First-principles data

InSb2Te (P-1), -1.5% biaxial strain in the (010) plane / PBEsol / wavenumber of the lowest-lying optical phonon at the Brillouin zone centre (negative if imaginary): 35.73 cm^-1
Ba2Mg3Si4 (C2/m) / r2SCAN / axial strain ε_a (%) at a volume strain of 1%: 0.37 / percentage b-axis strain at 1% volumetric strain: 0.33 / Δc/c (%) per 1% ΔV/V: 0.30
Ge4 La2 Pt3 Y1 (P4̄m2) / r2SCAN / reflectance at 450 nm: 46 % / reflectance at 550 nm: 45 % / reflectance at 633 nm: 50 % / reflectance at 650 nm: 51 %
Nb2 Pt3 Ru3 (Pmmm) / r2SCAN / C11: 465 GPa / C12: 187 GPa / C13: 220 GPa / C22: 473 GPa / C23: 206 GPa / C33: 445 GPa
Co3Ni (Pm-3m) / r2SCAN / magnetization M: 1.57 μ_B/atom
O3 Pb1 Zr1 (R3̄), p-type conduction / r2SCAN+SOC / 600 K Seebeck coefficient when doped to 1e+18 carriers per cubic centimeter: 616 μV K⁻¹ / 600 K Seebeck coefficient when doped to 1e+19 carriers per cubic centimeter: 419 μV K⁻¹ / 600 K Seebeck coefficient when doped to 1e+20 carriers per cubic centimeter: 232 μV K⁻¹ / 600 K Seebeck coefficient when doped to 1e+21 carriers per cubic centimeter: 77 μV K⁻¹
Ca1 Cr2 O7 (P2₁) / r2SCAN / theoretical density: 2.49 g/cc
Ag1 As1 (P3̄m1) / PBEsol / in-plane ρλ product: 12.86 10⁻¹⁶ Ω m² / ρ × λ parallel to the c axis: 12.69 10⁻¹⁶ Ω m²
Hf1 O4 Si1 (I4₁/amd), (P_Si–F_O) defect complex / HSE06 / net magnetic moment of the defect with charge +2: 0 Bohr magnetons / net magnetic moment of the defect with charge 0: 0 Bohr magnetons / net magnetic moment of the defect with charge -4: 0 Bohr magnetons
La3 Pd2 (R3̄) / r2SCAN / theoretical density: 7.42 g/cc / energy above the convex hull of competing phases: 23 meV atom⁻¹ / atomization energy per atom: 4.67 eV per atom / electronic DOS g(E_F): 1.03 per eV per atom
SbSiTe3 (R-3), at 600 K / r2SCAN+rVV10 / median phonon mean free path for heat conduction: 17 nm / median velocity of the phonons responsible for heat conduction: 1.6 km/s / median τ of heat-carrying phonons: 10 ps
P4/nmm BaZrN2(001) on Ia-3 Pr2O3(100) / r2SCAN+rVV10 with HSE06 band edges (remark: 4f levels left out) / valence band offset of BaZrN₂ with respect to Pr₂O₃: 2.40 eV / conduction band offset of BaZrN₂ with respect to Pr₂O₃: -0.656 eV